cubic Ta₃W₅ (Im3̄m)
functional: r2SCAN meta-GGA
width of the spectral range with hyperbolic behavior: 0.00 eV
C*: 4
CIELAB lightness: 77
a* value: 3
color coordinate b*: 1
minimum plasma energy over polarizations: 7.30 eV